{"compound": "trigonal C29H4", "space_group": "P-3m1, No. 164", "method": "r2SCAN+rVV10", "net moment per formula unit [μB]": 0.00}
{"compound": "orthorhombic Mn2TlO4", "space_group": "Pnma, No. 62", "method": "r2SCAN", "remark": "another spin order may be lower", "total magnetic moment [μB per formula unit]": 7.0}
{"compound": "tetragonal BaCaCl2F2", "space_group": "P4mm, No. 99", "method": "r2SCAN+rVV10", "magnetic moment [μB/formula unit]": 0.00}
{"compound": "tetragonal Sr12Fe14O33", "space_group": "I-4, No. 82", "method": "r2SCAN+U", "magnetic moment [μB/formula unit]": 10.00}
{"compound": "Ti3Cu4", "space_group": "I4/mmm", "method": "LDA", "total magnetic moment [μB/formula unit]": 0.08}
{"compound": "monoclinic Cs3AsO", "space_group": "Cm, No. 8", "method": "r2SCAN", "net moment m per formula unit [μ_B]": 0.00}
{"compound": "monoclinic AuSnF8", "space_group": "Cc, No. 9", "method": "r2SCAN", "total spin moment [μB/formula unit]": 0.00}
{"compound": "Mn7CoO12", "space_group": "R-3", "method": "PBE+U", "remark": "another spin order may be lower", "total magnetic moment per formula unit [μB]": 30.0}
{"compound": "tetragonal Zr2CO", "space_group": "P4/mmm, No. 123", "method": "r2SCAN", "magnetic moment per formula unit [μB]": 0.00}
{"compound": "G-phase Sc6Ni16Si7", "method": "r2SCAN", "remark": "the magnetic order is undecided", "total spin moment [μB/formula unit]": 1.01}
{"compound": "orthorhombic La3Ni2Ge2", "space_group": "Pbcm, No. 57", "method": "PBEsol", "total spin moment [μB/formula unit]": 0.00}
{"compound": "ScNiAs2", "space_group": "P-3m1", "method": "r2SCAN", "net moment m per formula unit [μ_B]": 0.00}
{"compound": "monoclinic Ta2O2(Se2O5)(SeO3)2", "space_group": "Pc, No. 7", "method": "r2SCANh", "net moment m per formula unit [μ_B]": 0.00}
{"compound": "LiHgReO4", "space_group": "F-43m", "method": "r2SCAN", "magnetic moment [μB/formula unit]": 0.00}
{"compound": "trigonal Ba3Nb2CrO9", "space_group": "P-3m1, No. 164", "method": "r2SCAN", "total spin moment per formula unit [μB]": 2.00}
{"compound": "orthorhombic CuFeCl4", "space_group": "C222_1, No. 20", "method": "r2SCAN+U+rVV10", "net magnetic moment [μB per formula unit]": 0.00}
{"compound": "monoclinic RbTl3Te4", "space_group": "C2/m, No. 12", "method": "PBEsol", "total spin moment [μB/formula unit]": 0.00}
{"compound": "orthorhombic Fe2Ni", "space_group": "Immm, No. 71", "method": "r2SCAN", "net moment per formula unit [μB]": 6.5}
{"compound": "tetragonal WVO4", "space_group": "I-4m2, No. 119", "method": "PBE", "remark": "another spin order may be lower", "total magnetic moment [μB/formula unit]": 2.58}
{"compound": "Re6SiB2", "space_group": "Pbcn", "method": "r2SCAN", "total spin moment [μB per formula unit]": 0.00}
{"compound": "hexagonal Mg7Ga3", "space_group": "P6_3mc, No. 186", "method": "r2SCAN", "net moment [μB/formula unit]": 0.00}
{"compound": "GdNi2Si3", "space_group": "I4/mmm", "method": "PBE+U", "remark": "another spin order may be lower", "total magnetic moment [μB per formula unit]": 7.21}
{"compound": "hexagonal YScH", "space_group": "P6_3/mmc, No. 194", "method": "r2SCAN", "remark": "the magnetic order is undecided", "net moment [μB/formula unit]": 0.7}
{"compound": "stannite-type Cu2HgGeTe4", "method": "HSE06", "magnetic moment [μB/formula unit]": 0.00}
{"compound": "jagüéite (Cu2Pd3Se4)", "method": "r2SCAN", "net magnetic moment [μB per formula unit]": 0.00}
{"compound": "hexagonal Mg2Sn", "space_group": "P-62m, No. 189", "method": "r2SCAN", "magnetic moment per formula unit [μB]": 0.00}
{"compound": "RuTaO4", "space_group": "Cmmm", "method": "SCAN", "total magnetic moment [μB/formula unit]": 1.04}
{"compound": "tetragonal Na2ZnTiS4", "space_group": "I-4, No. 82", "method": "r2SCAN", "total spin moment per formula unit [μB]": 0.00}
{"compound": "Sc7In3N2", "space_group": "I4/mmm", "method": "r2SCAN", "total spin moment [μB per formula unit]": 0.00}
{"compound": "tetragonal EuCu2Sb2", "space_group": "P4/nmm, No. 129", "method": "PBE+U", "remark": "other calculations of this phase find no net moment", "magnetic moment [μB/formula unit]": 7.0}
{"compound": "orthorhombic SbO(OH)", "space_group": "Cmc2_1, No. 36", "method": "r2SCAN+D4", "magnetic moment [μB per formula unit]": 0.00}
{"compound": "AgC5N6H3", "space_group": "P21/c", "method": "r2SCAN+D4", "magnetic moment [μB per formula unit]": 0.00}